SOGGA gives PdCu2Sn2 (11-20) (P-6m2) (thickness t = 8.8 Å) a work function Φ of 4.55 eV. a dielectric-dependent hybrid + SOC gives the β-Al0.75In0.25GaO3/β-Ga2O3 heterojunction on a (010) β-AlGaO3 substrate (remark: this method failed a lab check: barrier for holes) a valence band offset (first layer relative to the second layer) of 0.084 eV. r2SCAN + SOC gives Cu2CrS4 (I-42m) (remark: The undoped crystal's own electrons and holes change the coefficient by 10 μV/K or more up to 10¹⁹ per cm³ at 600 K and up to 10²⁰ at 900 K, and the second set's often at heavier doping and lower temperature too. Those values hang on the gap, and on giving electrons and holes the same relaxation time. r2SCAN usually makes a gap too narrow. HSE06 gives these bands a gap of 1.15 eV) a Seebeck coefficient at zero doping and 300 K with 1/τ(E) ∝ DOS(E) of 256 μV/K, a Seebeck coefficient at zero doping and 600 K with 1/τ(E) ∝ DOS(E) of 301 μV/K and a Seebeck coefficient at zero doping and 900 K with 1/τ(E) ∝ DOS(E) of 250 μV/K. r2SCAN+U and HSE06 predicts that NaMnGe2O6 (C2/c) has an optical dielectric constant of 3.54, an ionic dielectric constant ε_ion of 5.50, a refractive index n of 1.88, a birefringence of 0.132, a below-bandgap Fresnel reflectance of 0.093 and an electronic dipole polarizability of 12.7 Å³ per formula unit.